Simulation summary

We ran HSE06 + spin-orbit coupling on electrons in Pd1 Se4 Sn1 (C2/m) and found that its highest power factor over relaxation time (with a coefficient of at least 100 microvolt per K, 300 K) is 21 ×10¹⁰ W/(m K² s).

We ran HSE06 + spin-orbit coupling on electrons in Be1 F4 Sr1 (P21/c) and found that its highest power factor over relaxation time (600 K) is 8.6 ×10¹⁰ W/(m K² s) and its highest power factor over relaxation time (900 K) is 16 ×10¹⁰ W/(m K² s).

We ran r²SCAN + spin-orbit coupling on electrons in laurionite-type Pb(OH)Br and found that its highest power factor over relaxation time (300 K) is 10 ×10¹⁰ W/(m K² s), its highest power factor over relaxation time (600 K) is 22 ×10¹⁰ W/(m K² s) and its highest power factor over relaxation time (900 K) is 30 ×10¹⁰ W/(m K² s).

We ran HSE06 + spin-orbit coupling on electrons in O11 Sn4 Sr4 (Pm) and found that its highest power factor over relaxation time (300 K) is 2.6 ×10¹⁰ W/(m K² s), its highest power factor over relaxation time (600 K) is 7.1 ×10¹⁰ W/(m K² s) and its highest power factor over relaxation time (900 K) is 13 ×10¹⁰ W/(m K² s).

When electrons in perovskite KZnF3 is calculated with r²SCAN + spin-orbit coupling, the highest power factor over relaxation time (300 K) is 2.9 ×10¹⁰ W/(m K² s), the highest power factor over relaxation time (600 K) is 8.0 ×10¹⁰ W/(m K² s) and the highest power factor over relaxation time (900 K) is 14 ×10¹⁰ W/(m K² s).

When holes in F1 La1 Te1 (P63/mmc) is calculated with HSE06 + spin-orbit coupling, the highest power factor over relaxation time (300 K) is 4.1 ×10¹⁰ W/(m K² s), the highest power factor over relaxation time (600 K) is 15 ×10¹⁰ W/(m K² s) and the highest power factor over relaxation time (900 K) is 29 ×10¹⁰ W/(m K² s).

When holes in Ca1 F8 In2 (C2/m) is calculated with r²SCAN + spin-orbit coupling (remark: The holes are so heavy that they may hop rather than move in bands, which the calculation assumes), the highest power factor over relaxation time (300 K) is 13 ×10¹⁰ W/(m K² s), the highest power factor over relaxation time (600 K) is 13 ×10¹⁰ W/(m K² s) and the highest power factor over relaxation time (900 K) is 12 ×10¹⁰ W/(m K² s).

When electrons in Sr(IO3)2·H2O (C2/c) is calculated with HSE06 + spin-orbit coupling, the highest power factor over relaxation time (300 K) is 13 ×10¹⁰ W/(m K² s), the highest power factor over relaxation time (600 K) is 30 ×10¹⁰ W/(m K² s) and the highest power factor over relaxation time (900 K) is 41 ×10¹⁰ W/(m K² s).

We ran HSE06 + spin-orbit coupling on holes in ecandrewsite (ZnTiO3) and found that its highest power factor over relaxation time (300 K) is 44 ×10¹⁰ W/(m K² s), its highest power factor over relaxation time (600 K) is 69 ×10¹⁰ W/(m K² s) and its highest power factor over relaxation time (900 K) is 75 ×10¹⁰ W/(m K² s).

When holes in orthorhombic-I ZrO2 (Pbca) is calculated with HSE06 + spin-orbit coupling, the highest power factor over relaxation time (300 K) is 15 ×10¹⁰ W/(m K² s), the highest power factor over relaxation time (600 K) is 34 ×10¹⁰ W/(m K² s) and the highest power factor over relaxation time (900 K) is 45 ×10¹⁰ W/(m K² s).

When electrons in YAlTeO6 (P-31c) is calculated with r²SCAN + spin-orbit coupling, the highest power factor over relaxation time (300 K) is 9.9 ×10¹⁰ W/(m K² s), the highest power factor over relaxation time (600 K) is 22 ×10¹⁰ W/(m K² s) and the highest power factor over relaxation time (900 K) is 29 ×10¹⁰ W/(m K² s).

We ran r²SCAN + spin-orbit coupling on holes in orthorhombic LaRhO3 (remark: The undoped crystal's own electrons and holes change the coefficient by 10 μV/K or more up to 10¹⁸ per cm³ at 600 K and up to 10¹⁹ at 900 K, and the second set's often at heavier doping and lower temperature too. Those values, of which some even have their sign reversed, hang on the gap, and on giving electrons and holes the same relaxation time. r2SCAN usually makes a gap too narrow. HSE06 gives these bands a gap of 2.12 eV) and found that its highest power factor over relaxation time (300 K) is 7.4 ×10¹⁰ W/(m K² s), its highest power factor over relaxation time (600 K) is 21 ×10¹⁰ W/(m K² s) and its highest power factor over relaxation time (900 K) is 30 ×10¹⁰ W/(m K² s).

When holes in O5 Sr1 Ti2 (Cmcm) is calculated with HSE06 + spin-orbit coupling, the highest power factor over relaxation time (300 K) is 16 ×10¹⁰ W/(m K² s), the highest power factor over relaxation time (600 K) is 32 ×10¹⁰ W/(m K² s) and the highest power factor over relaxation time (900 K) is 47 ×10¹⁰ W/(m K² s).

We ran HSE06 + spin-orbit coupling on holes in Ga1 P1 Pt5 (P4/mmm) and found that its highest power factor over relaxation time (300 K) is 0.61 ×10¹⁰ W/(m K² s), its highest power factor over relaxation time (600 K) is 1.6 ×10¹⁰ W/(m K² s) and its highest power factor over relaxation time (900 K) is 2.2 ×10¹⁰ W/(m K² s).

When holes in Zr2FePtSb2 (I-42d) is calculated with HSE06 + spin-orbit coupling, the highest power factor over relaxation time (300 K) is 21 ×10¹⁰ W/(m K² s), the highest power factor over relaxation time (600 K) is 53 ×10¹⁰ W/(m K² s) and the highest power factor over relaxation time (900 K) is 73 ×10¹⁰ W/(m K² s).

We ran HSE06 + spin-orbit coupling on holes in C6H10CdCl4N2 (P21/c) and found that its highest power factor over relaxation time (300 K) is 6.6 ×10¹⁰ W/(m K² s), its highest power factor over relaxation time (600 K) is 14 ×10¹⁰ W/(m K² s) and its highest power factor over relaxation time (900 K) is 18 ×10¹⁰ W/(m K² s).

When electrons in As2 Ba1 In2 (P2/m) is calculated with HSE06 + spin-orbit coupling, the highest power factor over relaxation time (300 K) is 2.5 ×10¹⁰ W/(m K² s), the highest power factor over relaxation time (600 K) is 11 ×10¹⁰ W/(m K² s) and the highest power factor over relaxation time (900 K) is 27 ×10¹⁰ W/(m K² s).

We ran r²SCAN + spin-orbit coupling on electrons in Ga2 Se1 Te3 Zn1 (P1) and found that its highest power factor over relaxation time (300 K) is 7.9 ×10¹⁰ W/(m K² s), its highest power factor over relaxation time (600 K) is 28 ×10¹⁰ W/(m K² s) and its highest power factor over relaxation time (900 K) is 51 ×10¹⁰ W/(m K² s).

We ran r²SCAN + spin-orbit coupling on holes in Ba3 Hf1 O9 Sn2 (P-3m1) and found that its highest power factor over relaxation time (300 K) is 33 ×10¹⁰ W/(m K² s), its highest power factor over relaxation time (600 K) is 52 ×10¹⁰ W/(m K² s) and its highest power factor over relaxation time (900 K) is 60 ×10¹⁰ W/(m K² s).

When holes in LaYS2F2 (P4mm) is calculated with HSE06 + spin-orbit coupling, the highest power factor over relaxation time (300 K) is 10 ×10¹⁰ W/(m K² s), the highest power factor over relaxation time (600 K) is 33 ×10¹⁰ W/(m K² s) and the highest power factor over relaxation time (900 K) is 57 ×10¹⁰ W/(m K² s).

We ran r²SCAN + spin-orbit coupling on holes in Ag3Sc(PO4)2 (C2/m) (remark: The holes are so heavy that they may hop rather than move in bands, which the calculation assumes) and found that its highest power factor over relaxation time (300 K) is 12 ×10¹⁰ W/(m K² s), its highest power factor over relaxation time (600 K) is 11 ×10¹⁰ W/(m K² s) and its highest power factor over relaxation time (900 K) is 8.4 ×10¹⁰ W/(m K² s).

When holes in LaAg5F8 (I-4m2) is calculated with HSE06 + spin-orbit coupling (remark: The holes are so heavy that they may hop rather than move in bands, which the calculation assumes), the highest power factor over relaxation time (300 K) is 9.4 ×10¹⁰ W/(m K² s), the highest power factor over relaxation time (600 K) is 8.8 ×10¹⁰ W/(m K² s) and the highest power factor over relaxation time (900 K) is 8.2 ×10¹⁰ W/(m K² s).

When holes in Ge2 O7 Sc2 (Fd-3m) is calculated with HSE06 + spin-orbit coupling, the highest power factor over relaxation time (300 K) is 41 ×10¹⁰ W/(m K² s), the highest power factor over relaxation time (600 K) is 62 ×10¹⁰ W/(m K² s) and the highest power factor over relaxation time (900 K) is 67 ×10¹⁰ W/(m K² s).

When electrons in O3 Sn1 Sr1 (Imma) is calculated with HSE06 + spin-orbit coupling, the highest power factor over relaxation time (300 K) is 2.3 ×10¹⁰ W/(m K² s), the highest power factor over relaxation time (600 K) is 6.6 ×10¹⁰ W/(m K² s) and the highest power factor over relaxation time (900 K) is 12 ×10¹⁰ W/(m K² s).